DFT (r2SCAN) gives orthorhombic BaHSeI (Cmc2_1, no. 36) a volume of the conventional unit cell of 573.7 Å³, a number of atoms in the cell of 16 and a volume per atom of 35.86 Å³.

PET-OMat-S+D3(BJ) (machine-learned potential) gives cubic Sr4O3 (P-43m, no. 215) a volume of the conventional unit cell (Z = 1) of 182.4 Å³.